{"compound": "ZnHfN2", "space_group": "I-42d", "system": "electrons", "method": "HSE06 + SOC", "maximum power factor divided by relaxation time at 300 K [×10¹⁰ W/(m K² s)]": 3.2, "maximum power factor divided by relaxation time at 600 K [×10¹⁰ W/(m K² s)]": 11, "maximum power factor divided by relaxation time at 900 K [×10¹⁰ W/(m K² s)]": 22}
{"compound": "Ba2AgIn3Al4", "space_group": "P-4m2", "method": "r²SCAN", "mean net atomic charge of Ba from Bader analysis [e]": 1.21, "mean net atomic charge of Ag from Bader analysis [e]": -0.93, "mean net atomic charge of In from Bader analysis [e]": -1.01, "mean net atomic charge of Al from Bader analysis [e]": 0.39}
{"compound": "delafossite CuCrO2(11-20)/orthorhombic Li2PdO2(011) heterojunction", "method": "r²SCAN+rVV10 with HSE06 band edges", "VBM of CuCrO2 relative to Li2PdO2 [eV]": 1.06, "CBM of CuCrO2 relative to Li2PdO2 [eV]": 1.08}
{"compound": "cubic BaIn2", "space_group": "Fd-3m", "method": "PBEsol", "lowest ω_opt(Γ) (< 0 if imaginary) [cm^-1]": 64.80, "dimensionless electron–phonon coupling λel-ph": 0.672, "electronic MFP λe (T = 300 K) [nm]": 5.068}
{"compound": "monoclinic ZrO2", "space_group": "P21/c", "system": "Cl on O's site next to Hf on Zr's site", "method": "r²SCAN", "remark": "Cl_O–Hf_Zr(+3) has rearranged away from the named sites; the host may rearrange around Cl_O–Hf_Zr(+3)", "(+1/+3) charge transition level above the VBM [eV]": -0.18}
{"compound": "orthorhombic Ba6AuScAl2Ta2O18", "space_group": "Immm", "method": "r²SCAN", "bulk modulus K [GPa]": 158}
{"compound": "rhombohedral InAlO2", "space_group": "R-3m", "method": "HSE06 + SOC", "intrinsic carrier density at 300 K [cm^-3]": 1.1e+16, "intrinsic carrier density at 600 K [cm^-3]": 1.1e+18, "intrinsic carrier density at 900 K [cm^-3]": 6.7e+18}
{"compound": "CaGe2O5", "space_group": "P-1", "system": "+2% biaxial strain in the (100) plane", "method": "PBEsol", "average in-plane stress (σxx + σyy)/2 (tensile > 0) [GPa]": 5.384}
{"compound": "hexagonal RhPdAs", "space_group": "P-62m", "method": "mBEEF", "computed VBM–CBM gap [eV]": 0.00}
{"compound": "RbBaVS4", "space_group": "P21/m", "method": "r²SCAN+rVV10", "dE_g/dP [meV/GPa]": -90.9, "computed volume deformation potential of the band gap aV [eV]": 1.63, "computed volume deformation potential of the minimum direct band gap [eV]": 1.05, "bulk modulus of elasticity [GPa]": 17.9}
{"compound": "rhombohedral zinc orthosilicate", "space_group": "R-3", "method": "r²SCAN", "energy spacing of the two uppermost valence bands [eV]": 0.01}
{"compound": "orthorhombic Y2RhIrZn", "space_group": "Imm2", "method": "r²SCAN", "average volume of yttrium atoms by Bader partitioning [Å³]": 15.4, "average volume of rhodium atoms by Bader partitioning [Å³]": 24.5, "average volume of iridium atoms by Bader partitioning [Å³]": 27.5, "average volume of zinc atoms by Bader partitioning [Å³]": 16.4}
{"compound": "orthorhombic V2Co3Ni", "space_group": "Cmmm", "method": "PET-OMat-S (machine-learned potential)", "lowest ω_opt(Γ) (< 0 if imaginary) [cm^-1]": 131.3}
{"compound": "epsilon-titanium(II) hydride", "method": "r²SCAN", "remark": "metallic, and in good metals electrons carry most of the heat", "B/G": 6.23, "compressional wave velocity [km/s]": 6.81, "sound velocity vT (shear mode) [km/s]": 2.48, "average acoustic velocity [km/s]": 2.81, "Debye temperature TD [K]": 436, "κ_min [W m-1 K-1]": 1.8}
{"compound": "NiRhPtAl", "space_group": "I-4m2", "method": "r²SCAN", "site-projected magnetic moment of Ni [Bohr magnetons]": 1.00, "site-projected magnetic moment of Rh [Bohr magnetons]": 0.40, "site-projected magnetic moment of Pt [Bohr magnetons]": 0.17}
{"compound": "orthorhombic Y2NiPd", "space_group": "Pmc2_1", "method": "r²SCAN", "volume-specific absorption cross-section σ_abs/V of a small sphere in H₂O (400–700 nm) [μm²/μm³]": 19, "volume-specific absorption cross-section σ_abs/V of a small sphere in H₂O (700–1350 nm) [μm²/μm³]": 5.8}
{"compound": "tetragonal Zr3Zn2In", "space_group": "P4/mmm", "method": "r²SCAN", "density of states at the Fermi energy [per eV per atom]": 0.73}
{"compound": "YGaO3", "space_group": "Pm-3m", "method": "PBEsol", "formation energy per atom [eV atom⁻¹]": -2.57}
{"compound": "monoclinic BaMg3TiN4", "space_group": "Cm", "system": "Ti_Mg center, on the 2a site, fractional coordinates 0.65, 0, 0.83", "method": "r²SCAN with HSE06 band edges", "zero-phonon line for hole capture in charge state +1 [eV]": 2.44, "dFC (hole capture, initial charge state +1) [eV]": 0.39, "mean phonon energy ħω for hole capture at q = +1 [meV]": 72, "S (Huang–Rhys, lower bound) for h⁺ capture at q = +1": 5.4, "classical barrier height Eb for nonradiative h⁺ capture at q = +1 [eV]": 2.74, "peak emission energy Eem for hole capture at charge +1 (if radiative) [eV]": 2.05}
{"compound": "orthorhombic V4GaAl", "space_group": "Cmmm", "method": "r²SCAN", "net magnetic moment μ [μB per atom]": 0.00}
{"compound": "rhombohedral KTl2AsBr6", "space_group": "R-3", "method": "r²SCAN+rVV10", "shortest As–Br distance [Å]": 2.65, "shortest K–Br distance [Å]": 3.18, "shortest Tl–Br distance [Å]": 3.34}
{"compound": "FrCl5", "space_group": "C2/m", "method": "HSE06", "computed VBM–CBM gap [eV]": 3.51}
{"compound": "M-LiTa3O8", "method": "r²SCAN", "formation energy per atom [eV atom⁻¹]": -3.04}
{"compound": "glaserite-type K3YV2O8(0001) surface", "system": "terminated by a half-occupied layer of K, with O beneath", "method": "r²SCAN", "mean in-plane tensile surface stress [N/m]": 0.1}